r2SCAN gives GeSb2Se2Te2 (space group R-3m, #166) a conventional cell volume (hexagonal axes, Z = 3) of 563.6 Å³.
r2SCAN predicts that Sc2V2C3 (space group P4/mmm, #123) has a volume of the unit cell of 84.49 Å³ and a number of formula units Z of 1.
r2SCAN predicts that CaTcO4 (space group I41/a, #88) has a volume of the unit cell of 310.8 Å³ and a number of formula units Z of 4.
SevenNet-l3i5 (machine-learned potential) predicts that B7N6P (space group I-4m2) has a unit cell volume of 182.8 Å³ and a number of formula units Z of 2.
HSE06 predicts that LiNO2 (space group Imm2, #44) has a unit cell volume of 82.48 Å³ and a number of formula units Z of 2.
PBE gives Al2Te3 (space group P61) a unit cell volume of 988.2 Å³ and a number of formula units Z of 6.
PBEsol gives Ta3Te4 (space group P63/m) a unit cell volume of 351.9 Å³ and a number of formula units Z of 2.
r2SCAN gives RuFeP4 (space group P2/m, #10) a unit cell volume of 81.76 Å³ and a number of formula units Z of 1.